Computed values

Task: estimate the r²SCAN result for the (Be_In + Se_P) complex in zinc-blende InP.
Answer: E_bind (positive means attraction) for Be_In (q = -1) + Se_P (q = +1) -> (Be_In-Se_P) (q = 0) 0.42 eV